gamma-CsPbI3 (Pnma) was studied in HSE06, corrected for spin-orbit coupling, where its calculated direct band gap equals 1.16 eV. (H3O)CdCl2F (P-3m1) was studied in HSE06 hybrid DFT, where its calculated direct band gap equals 5.17 eV and its calculated band-gap energy (incl. SOC) equals 5.04 eV. Within r2SCAN meta-GGA, CuAmW2O8 (#2) is found to have a calculated direct band gap of 0.26 eV and a calculated band-gap energy (incl. SOC) of 0.34 eV. Within HSE06 hybrid DFT, CaAl2Si2-type BaMg2As2 (P-3m1) is found to have a calculated direct band gap of 2.21 eV and a calculated band-gap energy (incl. SOC) of 1.58 eV.